First-principles data

1. TlZnInCl6 in P312, No. 149: r²SCAN+rVV10 formation enthalpy -1.4 eV/atom
2. Cr2RhPt in I-4m2: r²SCAN+SOC local orbital moment on Rh for spin quantisation along the c axis 0.036 Bohr magnetons, local orbital moment on Pt for spin quantisation along the c axis -0.050 Bohr magnetons, mL(Rh) with spins along the a direction 0.039 Bohr magnetons